Task: estimate the DFT-r2SCAN result for the Zr-Rh-Pd-Al compound Zr3RhPd2Al3 (P-62m).
Answer: plasma frequency 3.35 eV, rms Fermi velocity 3.71 ×10⁵ m/s, resistivity times mean free path 17.1 ×10⁻¹⁶ Ω m², lowest plasma frequency 1.90 eV, highest plasma frequency 5.15 eV and resistivity times mean free path along best axis 7.59 ×10⁻¹⁶ Ω m²

Q: What does DFT-r2SCAN give for Nb2RuGa3 (P63/mmc)?
A: The plasma frequency is 3.25 eV, the rms Fermi velocity is 2.97 ×10⁵ m/s, the resistivity times mean free path is 15.7 ×10⁻¹⁶ Ω m², the lowest plasma frequency is 3.14 eV, the highest plasma frequency is 3.46 eV and the resistivity times mean free path along best axis is 14.6 ×10⁻¹⁶ Ω m².

Task: estimate the DFT-r2SCAN result for Ni6GeSe2 (I4mm).
Answer: plasma frequency 2.33 eV, rms Fermi velocity 2.60 ×10⁵ m/s, resistivity times mean free path 25.8 ×10⁻¹⁶ Ω m², lowest plasma frequency 0.95 eV, highest plasma frequency 2.77 eV and resistivity times mean free path along best axis 18.5 ×10⁻¹⁶ Ω m²

Q: What does DFT-r2SCAN give for the Fe-Al compound FeAl3 (Cmcm)?
A: The plasma frequency is 2.13 eV, the rms Fermi velocity is 3.31 ×10⁵ m/s, the resistivity times mean free path is 42.1 ×10⁻¹⁶ Ω m², the lowest plasma frequency is 1.48 eV, the highest plasma frequency is 2.81 eV and the resistivity times mean free path along best axis is 27.2 ×10⁻¹⁶ Ω m².

Task: estimate the DFT-r2SCAN result for the Ti-Fe-Rh compound Ti2FeRh (P4/mmm).
Answer: plasma frequency 4.89 eV, rms Fermi velocity 4.48 ×10⁵ m/s, resistivity times mean free path 9.75 ×10⁻¹⁶ Ω m², lowest plasma frequency 4.80 eV, highest plasma frequency 5.06 eV and resistivity times mean free path along best axis 8.90 ×10⁻¹⁶ Ω m²

Task: estimate the DFT-r2SCAN result for Mg8In3Ga2 (Cmmm).
Answer: plasma frequency 3.82 eV, rms Fermi velocity 6.87 ×10⁵ m/s, resistivity times mean free path 24.7 ×10⁻¹⁶ Ω m², lowest plasma frequency 3.57 eV, highest plasma frequency 4.01 eV and resistivity times mean free path along best axis 21.0 ×10⁻¹⁶ Ω m²

Task: estimate the DFT-r2SCAN result for yttrium manganese arsenide (YMn6As4) (P-6m2).
Answer: plasma frequency 2.01 eV, rms Fermi velocity 2.55 ×10⁵ m/s, resistivity times mean free path 33.2 ×10⁻¹⁶ Ω m², lowest plasma frequency 1.66 eV, highest plasma frequency 2.57 eV and resistivity times mean free path along best axis 21.1 ×10⁻¹⁶ Ω m²

Task: estimate the DFT-r2SCAN result for the Rh-Pt-Sn compound RhPtSn (P6_3/mmc).
Answer: plasma frequency 4.51 eV, rms Fermi velocity 6.24 ×10⁵ m/s, resistivity times mean free path 15.4 ×10⁻¹⁶ Ω m², lowest plasma frequency 3.08 eV, highest plasma frequency 5.08 eV and resistivity times mean free path along best axis 12.3 ×10⁻¹⁶ Ω m²

Q: What does DFT-r2SCAN give for cerium indium sulfide (Ce2InS5) (Pbam)?
A: The plasma frequency is 0.59 eV, the rms Fermi velocity is 0.57 ×10⁵ m/s, the resistivity times mean free path is 88.7 ×10⁻¹⁶ Ω m², the lowest plasma frequency is 0.12 eV, the highest plasma frequency is 1.00 eV and the resistivity times mean free path along best axis is 31.2 ×10⁻¹⁶ Ω m².

Q: What does DFT-r2SCAN give for the Ag-Au-Sn compound AgAu2Sn4 (C2/m)?
A: The plasma frequency is 6.11 eV, the rms Fermi velocity is 9.80 ×10⁵ m/s, the resistivity times mean free path is 13.7 ×10⁻¹⁶ Ω m², the lowest plasma frequency is 4.80 eV, the highest plasma frequency is 7.13 eV and the resistivity times mean free path along best axis is 10.7 ×10⁻¹⁶ Ω m².

Q: What does DFT-r2SCAN give for Sc4SiAsS2 (P2/m)?
A: The plasma frequency is 3.94 eV, the rms Fermi velocity is 6.92 ×10⁵ m/s, the resistivity times mean free path is 22.0 ×10⁻¹⁶ Ω m², the lowest plasma frequency is 3.88 eV, the highest plasma frequency is 3.98 eV and the resistivity times mean free path along best axis is 21.3 ×10⁻¹⁶ Ω m².

Task: estimate the DFT-r2SCAN result for molybdenum nitride (Mo4N3) (Imm2).
Answer: plasma frequency 4.24 eV, rms Fermi velocity 4.32 ×10⁵ m/s, resistivity times mean free path 12.5 ×10⁻¹⁶ Ω m², lowest plasma frequency 3.10 eV, highest plasma frequency 4.72 eV and resistivity times mean free path along best axis 10.0 ×10⁻¹⁶ Ω m²

Q: What does DFT-r2SCAN give for the Ta-V-Ru compound TaV2Ru (F-43m)?
A: The plasma frequency is 4.92 eV, the rms Fermi velocity is 5.02 ×10⁵ m/s, the resistivity times mean free path is 10.9 ×10⁻¹⁶ Ω m² and the spin polarisation of current is -46 %.

Task: estimate the DFT-r2SCAN result for the La-Rh-In compound LaRhIn (P-62m).
Answer: plasma frequency 3.19 eV, rms Fermi velocity 3.43 ×10⁵ m/s, resistivity times mean free path 18.0 ×10⁻¹⁶ Ω m², lowest plasma frequency 2.77 eV, highest plasma frequency 3.88 eV and resistivity times mean free path along best axis 12.5 ×10⁻¹⁶ Ω m²

Task: estimate the r²SCAN+rVV10 result for Rb3InPu3S8 (R-3m).
Answer: plasma frequency 0.27 eV, rms Fermi velocity 0.37 ×10⁵ m/s, resistivity times mean free path 349 ×10⁻¹⁶ Ω m², lowest plasma frequency 0.04 eV, highest plasma frequency 0.33 eV and resistivity times mean free path along best axis 241 ×10⁻¹⁶ Ω m²

Task: estimate the DFT-r2SCAN result for the Sc-Ni-Al compound Sc3Ni2Al (P4/mmm).
Answer: plasma frequency 5.01 eV, rms Fermi velocity 5.23 ×10⁵ m/s, resistivity times mean free path 10.5 ×10⁻¹⁶ Ω m², lowest plasma frequency 4.51 eV, highest plasma frequency 5.25 eV and resistivity times mean free path along best axis 9.72 ×10⁻¹⁶ Ω m²